First-principles data

formula & space group & system & functional & result \\
\hline
C$_6$H$_5$K$_2$NaO$_7$ & No. 2 & (001) surface plane, H-terminated, with O beneath, from the bulk band edges & r2SCAN+rVV10 & conduction band minimum below the vacuum level 0.53 eV \\
Sr$_2$AgAs & No. 225 & - & BEEF-vdW & incompressibility 34 GPa \\
cubic NiO & - & - & r2SCAN+U & μ$_{0M}$ 0.00 T; min(E$_{non}$-FM) − E$_{FM}$ -109.6 meV per magnetic atom \\
LiTi$_6$N$_7$ & No. 148 & - & r2SCAN, from the optical spectrum & Drude plasma frequency 4.63 eV \\